Calculated properties

compound, symmetry, theory, result
CrFeZn2, "P4mm, tetragonal", DFT-r2SCAN, average Bader charge of Cr 0.33 e; average Bader charge of Fe -0.06 e; average Bader charge of Zn -0.14 e
LiSr2Ge3, Fmmm, r²SCAN+rVV10, average volume per atom 24.6 Å³/atom